Calculated properties

AgNb3 (Cmmm, #65); DFT (r2SCAN); elastic constant (C11) 221 GPa; elastic constant (C12) 133 GPa; elastic constant (C13) 120 GPa; elastic constant (C22) 242 GPa; elastic constant (C23) 95.2 GPa; elastic constant (C33) 245 GPa